First-principles data

According to r²SCAN, tetragonal CaLa$_{2}$S$_{2}$F$_{4}$ (I4/mmm) (at 600 K) has a κ$_{L}$ along a in a single 100 nm grain of 1.9 W m⁻¹ K⁻¹, a κ$_{L}$ along b in a single 100 nm grain of 1.9 W m⁻¹ K⁻¹ and a lattice contribution to the thermal conductivity along c within one grain of size 100 nm of 1.2 W m⁻¹ K⁻¹.
According to r²SCAN, rhombohedral ScMnZn$_{17}$ (R3m) has a magnetic polarization J of 0.17 T and a spin polarisation P(E$_{F}$) of -8 %.